Simulation summary

Ba₂HfNbO₆ in Fm3̄m, cubic
functional: r2SCAN+rVV10
intraband plasma frequency maximised over crystal directions: 3.38 eV